DFT results

Mn2RhS4 (P4122)
functional: r²SCAN
electron effective mass in the ab plane: 1.5 m₀
electron m* (∥ c): 1.2 m₀

Si(SeO3)2 (P21/c)
functional: r²SCAN
average phonon frequency of the Si atoms: 491 cm-1
average phonon frequency of the Se atoms: 265 cm-1
average phonon frequency of the O atoms: 504 cm-1

C14H7F4NO (P-1)
functional: r²SCAN+rVV10
NN C–H separation: 1.08 Å
NN C–F separation: 1.33 Å
NN C–N separation: 1.33 Å
NN C–O separation: 1.35 Å
C–C nearest-neighbor distance: 1.36 Å

YRuRh (Imma)
functional: r²SCAN
formation enthalpy: -0.5 eV per atom

TiNb4In (Cmmm), (0 0 1)-oriented surface, terminated by TiNb2 over Nb2In and, on the other side, terminated by Nb2In over TiNb2
functional: r²SCAN
average surface energy: 2.18 J/m2
mean direction-averaged surface stress (tensile positive): 1.7 N/m

CsAsP2Se7 (C2)
functional: r²SCAN+rVV10
number of 4p electrons per selenium atom in filled states: 4.4
Se 4p-band center vs. VBM (occupied states): -2.35 eV

Pnma NiSi(001) on P42/mnm MgF2(100)
functional: r²SCAN+rVV10
minimum distance across the interface d_min: 1.71 Å
interface dipole barrier: 0.30 eV

Cs2Sr3Ti4O11F2 (Fmm2), (1 0 0)-oriented surface
functional: r²SCAN+rVV10
surface ionisation energy: 2.9 eV

Ba2SrMgTa2O9 (P3m1)
functional: r²SCAN+U, scaled to measurement
r²SCAN+U emission energy E_em of Mn²⁺: 1.65 eV

Pt6Si5(001)/CaMg2Sb2(0001) interface
functional: r²SCAN+rVV10 with HSE06 band edges
remark: this method failed a lab check: a barrier's change between two metals on one substrate
n-type barrier height: 0.45 eV
p-type barrier height: 0.73 eV

PrY3Zn2 (P4/mmm)
functional: r²SCAN
CIELAB chroma: 1
CIE 1976 lightness (L*): 77
CIE a*: 1
CIELAB b*: -1
minimum plasma energy over polarizations: 2.03 eV
intermediate principal plasma energy normalized to the largest: 0.74

Ge(BF4)2 (C2/m)
functional: HSE
calculated direct band gap: 6.93 eV
calculated fundamental gap including spin–orbit effects: 6.86 eV

Mn2GaS4 (Fd-3m)
functional: r²SCAN
shear modulus G: 33.1 GPa
E-modulus: 87.8 GPa
negative ratio of transverse to axial strain: 0.33
D_calc: 3.84 g/cc
bulk modulus: 84.3 GPa
A_U: 0.87

Ho2Au5F21 (P-1)
functional: HSE
remark: 4f levels left out
calculated direct band gap: 4.02 eV
calculated fundamental gap including spin–orbit effects: 3.88 eV
calculated min. direct gap (incl. SOC): 3.88 eV

Au3Sn5P6 (I-43m), temperature: 300
functional: Boltzmann equation in r²SCAN+rVV10
mean fractional phonon linewidth at T = 300 K from r²SCAN Boltzmann transport calculations: 10.93 %

PtRhSnO6 (P42nm)
functional: r²SCAN shifted to the HSE06 gap
calculated onset–gap separation (E_onset − E_gap): 0.07 eV
absorption threshold for vertical transitions at α = 10 μm⁻¹: 1.49 eV
direct-transition absorption coefficient α(589 nm): 9.9 per μm
ideal solar cell efficiency for a 0.5 μm thick absorber with direct absorption only: 30.2 %

ReOF4 (C2/c)
functional: HSE
net spin moment: 0.2 Bohr magnetons per atom

BaV(PO4)2 (C2/m)
functional: r²SCAN+U
effective mass of electrons along the crystallographic a axis: 2.5 m₀
electron effective mass along the b axis: 6.1 m₀

MnVSe4 (C2/m)
functional: r²SCAN+rVV10
ω_p: 2.26 eV
r.m.s. Fermi speed: 3.64 ×10⁵ m/s
λ × ρ_0: 37.4 ×10⁻¹⁶ Ω m²
smallest intraband plasma frequency: 1.70 eV
highest plasma frequency ω_p in any direction: 2.56 eV
ρ_0λ along the best axis: 29.4 ×10⁻¹⁶ Ω m²

MoPd9Cu2 (P4/mmm)
functional: r²SCAN
L* value: 85
a* (CIELAB colour): 1
b* coordinate in CIELAB colour space: 0.00
CIE 1976 a,b chroma: 1

RbUOsO6 (Imma)
functional: r²SCAN
asymptotic Curie temperature: -509 K

Cd4ZnHgSe5Te (Cm), +3% uniaxial strain along [001]
functional: Stillinger-Weber (force field)
total energy per atom referenced to zero strain: 5.203 meV per atom
uniaxial stress σ (positive in tension): 2.005 GPa

EuEr2S4 (Pnma)
functional: r²SCAN
electron band mass: 0.63 m₀

tantalum nitride (11-20) (P-62m)/nickel oxide (100) interface
functional: r²SCAN+rVV10 with HSE06 band edges
remark: this method failed a lab check: a barrier's change between two metals on one substrate
n-type barrier height: 3.27 eV
p-type barrier height: 1.35 eV